First-principles data

- TiNb12In3 (space group Pmmm): r²SCAN permittivity at 633 nm (ε1) -3.9, permittivity at 633 nm (ε2) 25